formula  symmetry  method  layer strain when freed [%]  layer spacing in the crystal [Å]  shortest contact between layers [Å]
PdBi2  I4/mmm, tetragonal  r²SCAN+rVV10  -3.0  6.52  3.83